Simulation summary

Q: What does GGA-PBEsol give for B2CSe (I-42d)?
A: The hole eff. mass (directional harmonic avg.) is 0.347 m_e.